HSE06 predicts that tetragonal CaMgS2 [No. 123] (ε_biax = +3.6% in the (001) plane) has a computed energy band gap of 2.96 eV.
LDA gives orthorhombic AsBi2Sc4Te [No. 65] a computed energy band gap of 0.00 eV.